Computed values

Zn₂SnO₄ [P4₁22], N_O defect, Wyckoff position 8d at (0.26, 0.48, 0.99)
functional: HSE06
no-phonon line energy for hole trapping by the defect in charge state -1: 1.83 eV
Franck–Condon shift for hole capture at charge -1: 0.94 eV
average phonon energy ⟨ħω⟩ for hole trapping at a defect of charge -1: 50 meV
lower bound on the Huang–Rhys factor S for hole capture in charge state -1: 18.6
classical barrier for nonradiative hole capture in charge state -1: 0.21 eV
PL band maximum ħω_max for radiative capture of a VBM hole in charge state -1: 0.89 eV

AgAuS [P21/m], +2% biaxial strain in the (100) plane, other dimensions held
functional: r2SCAN+D3(BJ)
mean distance to the closest neighbouring atom: 2.403 Å
shortest Ag–neighbor distance in the first coordination shell: 2.516 Å
longest center-to-vertex distance in the Ag coordination polyhedron: 2.516 Å

ScVO4 [Cmcm], N on O's site, site 8g at 0.24 0.98 0.25
functional: r2SCAN with HSE06 band edges
zero-phonon line (ZPL) for electron capture at q = 0: 2.43 eV
lattice relaxation energy for electron capture by the 0 charge state: 0.92 eV
⟨ħω⟩ (e⁻ capture, initial q = 0): 71 meV
lower limit of the Huang-Rhys parameter for electron capture at q = 0: 13.1
classical ΔEb for nonradiative electron capture at charge 0: 0.61 eV
photoluminescence peak energy for radiative recombination of a conduction-band electron with the defect in charge state 0: 1.51 eV

La₃Si₆N₁₁ [P4bm]
functional: r2SCAN
αV/3 at room temperature (r2SCAN, full QHA): 3.2 10⁻⁶/K
proportion of the positive part of the thermal expansion coefficient α at room temperature cancelled by phonons with Grüneisen parameter γ < 0, from the r2SCAN functional: 3 %

BaAu₂Zn₂ [P4/nmm]
functional: r2SCAN
average Ba Bader charge: 1.33 e
average Au Bader charge: -0.95 e
average Zn Bader charge: 0.28 e

Y2MnCoSi2C [Cm]
functional: r2SCAN
compression modulus: 114 GPa

TiNb₂Ir [Ama2]
functional: r2SCAN
average Ti Bader charge: 1.20 e
average Nb Bader charge: 0.62 e
average Ir Bader charge: -2.43 e

GaNbO₄ [Pnc2], T/K = 300
functional: r2SCAN
lattice thermal conductivity: 5.1 W/m-K
phonon thermal conductivity of the isotopically pure crystal: 5.1 W/m-K
lattice thermal conductivity of a polycrystal with 100 nm grains: 3.8 W/m-K
thermal diffusivity α (lattice only): 1.8 mm²/s
constant-volume heat capacity: 2.89 MJ/(m³ K)
heat-capacity-weighted anharmonic linewidth (% of frequency): 3.1